Computed values

Sb4S3 (R-3m) by r2SCAN+rVV10 => unit cell volume (hexagonal axes, Z = 3) 555.2 Å³
RhGeSb (No. 14) by DFT (r2SCAN) => conventional cell volume (12 atoms) 239.0 Å³, volume per atom 19.92 Å³